Calculated properties

crystal, space group, case, theory, remark, result
Hf3Sr2O8, #12, "substitutional Al on the Hf site (Al_Hf), Wyckoff position 4h (0, 0.26, 0.5)", r2SCAN with HSE06 band edges, further charges may be stable, number of unpaired electrons per defect of charge +2 1; number of unpaired electrons per defect of charge 0 1; number of unpaired electrons per defect of charge -1 0.00
Ga2InZr2, #127, -, DFT-r2SCAN, -, G-modulus 73.3 GPa; Young's modulus of elasticity 181 GPa; Poisson ratio 0.24; mass density 7.50 g/cm3; hydrostatic bulk modulus 115 GPa; universal anisotropy 0.47
VNaCs2O4, #11, -, DFT-r2SCAN, -, CBM effective mass 3.50 m₀
1:2 ordered perovskite barium magnesium niobium oxide, -, -, DFT-r2SCAN, -, Bader partial charge averaged over Ba sites 1.59 e; Bader partial charge averaged over Mg sites 1.77 e; Bader partial charge averaged over Nb sites 2.81 e; Bader partial charge averaged over O sites -1.35 e
OsFeSrO6, #149, -, r2SCAN+U, -, saturation magnetic polarisation Js 0.38 T; spin polarization at the Fermi level -100 %
LuZnSn2, P4/nmm, -, PBEsol+SOC, -, electrical resistivity at 300 K 25.0 μΩ·cm
La2Sb on ZnO (10-10), -, -, DFT-r2SCAN, -, interface energy E_int -3.02 J/m2
hexagonal Y3Ge5, #190, -, DFT-r2SCAN, -, σ_abs/V for a small spherical nanoparticle in water at λ = 400–700 nm 12 μm²/μm³; σ_abs/V for a small spherical nanoparticle in water at λ = 700–1350 nm 3.7 μm²/μm³
Ag4CuF6, P4/mnc, -, r2SCAN+U, -, total magnetic moment per atom 0.09 μB per atom
RhLa, #194, -, DFT-r2SCAN, -, interband contribution to ε2 at 0.5 eV 35; interband contribution to ε2 at 0.75 eV 26; interband contribution to ε2 at 1 eV 17; interband contribution to ε2 at 1.25 eV 18; interband contribution to ε2 at 1.5 eV 18; interband contribution to ε2 at 2 eV 16
MoPtNi4, F-43m, "neutral Ni vacancy, 24-atom cell, from the pure elements", DFT-r2SCAN, -, formation energy 0.80 eV
V2Sn2PtSe10, #8, "sheet, thickness of 2 layers", r2SCAN+rVV10, not the ground state, total magnetic moment per atom 0.14 μB per atom
Na2SrOsO5, Immm, -, DFT-r2SCAN, -, conduction-band density-of-states effective mass 1.4 m₀; effective DOS Nc (T = 300 K) 4.1e+19 per cm³; energy of the next same-spin conduction band above the lowest conduction band 0.75 eV; effective hole mass 4.3 m₀; hole DOS effective mass 6.4 m₀; NV (300 K) 4.1e+20 per cm³
Ba3SrO4, Cmmm, -, DFT-r2SCAN, -, E_hull 24 meV/atom; cohesive energy Ec 5.20 eV atom⁻¹; mass density 5.77 g/cm3
Ca2PtSnO6, P21/c, 119Sn Mössbauer spectrum, DFT-r2SCAN, -, Sn Mössbauer shift δ (w.r.t. CaSnO3 or SnO2) 0.19 mm/s; Sn quadrupole splitting 0.19 mm/s; electric field gradient (EFG) Vzz at tin nuclei -2.23 ×10²¹ V/m²; η of the EFG at Sn 0.18
Zr3NpBa4O12, #229, -, DFT-r2SCAN, -, V/N 15.5 A^3/atom
InZnY, #186, -, DFT-r2SCAN, -, interband contribution to ε2 at 3 eV 14; interband contribution to ε2 at 5 eV 7.6
SnZnP2O7, #2, -, DFT-r2SCAN, -, formation enthalpy -2.07 eV atom⁻¹
alpha-ThSi2-type lanthanum disilicide(001) slab, -, "top layer Si, then La", DFT-r2SCAN, -, azimuthally averaged tensile surface stress 2.3 N/m
Ga2ZnAuLa, #119, -, DFT-r2SCAN, -, calculated band gap with SOC 0.00 eV
C4H8K2N4NiO10, #14, -, r2SCAN+U+rVV10, -, total magnetic moment per atom 0.00 μB per atom
SnGaPdBa, #160, -, DFT-r2SCAN, -, PDOS(EF) of barium 5d orbitals per eV per atom of Ba 0.51; PDOS(EF) of palladium 4d orbitals per eV per atom of Pd 0.28; PDOS(EF) of gallium 4s orbitals per eV per atom of Ga 0.067; PDOS(EF) of gallium 4p orbitals per eV per atom of Ga 0.56; PDOS(EF) of tin 5s orbitals per eV per atom of Sn 0.018; PDOS(EF) of tin 5p orbitals per eV per atom of Sn 0.58
Na2DyPuO6, R3, -, DFT-r2SCAN, 4f levels left out, E_hull 35 meV/atom; mass density 6.62 g/cm3; net magnetic moment excluding 4f moments 0.00 μB per formula unit
alpha-neodymium metaborate, -, "substitutional N on the O site (N_O), Wyck. 8f, x/a = 0.11, y/b = 0.11, z/c = 0.71", r2SCAN with HSE06 band edges, -, number of unpaired electrons per defect of charge +2 1; number of unpaired electrons per defect of charge +1 0.00; number of unpaired electrons per defect of charge 0 1; number of unpaired electrons per defect of charge -1 0.00